Calculated properties

C (Fd-3m), -1% biaxial strain in the (001) plane
functional: PBEsol
density: 3.609 g/cm^3
avg. NN distance rNN: 1.531 Å
smallest first-neighbour distance of carbon: 1.531 Å
maximum first-shell C–neighbour separation r_max: 1.531 Å
strain perpendicular to the (001) plane: 0.267 %
experimental value: unstrained C (diamond, Fd-3m): density = 3.516 g/cm³ (293 K, X-ray)

monoclinic Cl1 Pa1 Se2 (No. 11)
functional: r2SCAN
density: 6.18 g/cm^3
energy relative to competing phases: 13 meV/atom
atomization energy per atom: 4.84 eV per atom

hexagonal Be3 Cu1 Mo2 (No. 194)
functional: r2SCAN
density: 7.19 g/cm^3
energy relative to competing phases: 8 meV/atom
atomization energy per atom: 4.67 eV per atom
D(EF): 0.25 per eV per atom

tetragonal lithium manganese(III) oxide (No. 141)
functional: r²SCAN+U
density: 4.38 g/cm^3
D(EF): 0.14 per eV per atom
experimental value: LiMnO2 (orthorhombic, Pmmn): density = 4.2 g/cm³

monoclinic Ag1 Bi1 Li2 Se3 (No. 9)
functional: r²SCAN+rVV10
density: 5.83 g/cm^3
energy relative to competing phases: 66 meV/atom
atomization energy per atom: 3.18 eV per atom

tetragonal F5 Rb1 Si1 (No. 139)
functional: r²SCAN+rVV10
density: 3.41 g/cm^3
energy relative to competing phases: 53 meV/atom
atomization energy per atom: 4.83 eV per atom

rhombohedral Be4 Cu1 Pt1 (No. 160)
functional: r2SCAN
density: 8.39 g/cm^3
energy relative to competing phases: 108 meV/atom
atomization energy per atom: 4.45 eV per atom
D(EF): 0.31 per eV per atom

rhombohedral Ag6 F3 K1 (No. 166)
functional: r2SCAN
density: 6.87 g/cm^3
energy relative to competing phases: 50 meV/atom
atomization energy per atom: 3.12 eV per atom
D(EF): 0.14 per eV per atom

orthorhombic Ba1 In4 Pt1 (No. 63)
functional: r2SCAN
density: 8.45 g/cm^3
energy relative to competing phases: 18 meV/atom
atomization energy per atom: 3.50 eV per atom
D(EF): 0.34 per eV per atom

cubic Ca1 Cr2 Te4 (No. 227)
functional: r2SCAN
density: 5.02 g/cm^3
energy relative to competing phases: 146 meV/atom
atomization energy per atom: 3.32 eV per atom

orthorhombic Cd1 Cl4 Na2 (No. 55)
functional: r²SCAN+rVV10
density: 3.10 g/cm^3
energy relative to competing phases: 3 meV/atom
atomization energy per atom: 3.10 eV per atom

tetragonal Au1 Ta1 Te4 Tl2 (No. 121)
functional: r²SCAN+rVV10
density: 8.67 g/cm^3
energy relative to competing phases: 39 meV/atom
atomization energy per atom: 3.63 eV per atom